{"formula": "tetragonal VNi12Al3", "sg": "P4/mmm", "xc": "r2SCAN", "formation energy [eV per atom]": -0.39}
{"formula": "Ca3SiO (100) (Pnma)/Si3N4 (10-10) (P31c) junction", "xc": "r2SCAN+rVV10", "work of separation [J/m²]": 2.38, "shortest distance across [Å]": 2.28, "interface dipole [eV]": -2.02}
{"formula": "C4H12O14P2Zn", "sg": "P-1", "xc": "r2SCAN+rVV10", "elastic constant (C24) [GPa]": 2.0, "elastic constant (C25) [GPa]": -2.3, "elastic constant (C26) [GPa]": 1.0, "elastic constant (C34) [GPa]": -1.5, "elastic constant (C35) [GPa]": -12.7, "elastic constant (C36) [GPa]": -5.6}
{"formula": "Ag (110) (Fm-3m)/SrZn2P2 (0001) (P-3m1) stack, coincidence cell 3", "xc": "r2SCAN+rVV10 with HSE06 band edges", "remark": "this method failed a lab check: a barrier's change between two metals on one substrate", "electron barrier [eV]": 0.604, "hole barrier [eV]": 0.842}
{"formula": "hexagonal BaNi2In", "sg": "P6_3/mmc", "xc": "r2SCAN", "quadrupole coupling size (Ni) [MHz]": 16.1, "highest NQR line (Ni) [MHz]": 8.03, "field gradient Vzz (In) [×10²¹ V/m²]": 23.9, "field gradient's asymmetry (In)": 0.00, "quadrupole coupling size (In) [MHz]": 446, "highest NQR line (In) [MHz]": 74.4}
{"formula": "orthorhombic CuGePS", "sg": "Pca2_1", "xc": "HSE06", "computed band gap [eV]": 1.28}
{"formula": "La3Ni3Al2", "sg": "Pnma", "xc": "r2SCAN", "states at the Fermi level per eV per atom of its element (La 5d)": 0.84, "states at the Fermi level per eV per atom of its element (La 4f)": 0.097, "states at the Fermi level per eV per atom of its element (Ni 3d)": 0.36, "states at the Fermi level per eV per atom of its element (Al 3p)": 0.59}
{"formula": "monoclinic Tl2MgF8", "sg": "C2/m", "xc": "r2SCAN", "formation energy [eV per atom]": -2.49}